When Cs3Ba2USe6 (#12) is calculated with r2SCAN+rVV10, the average on-site force constant of Cs is 29 N/m, the average on-site force constant of Ba is 72 N/m, the average on-site force constant of U is 217 N/m and the average on-site force constant of Se is 70 N/m.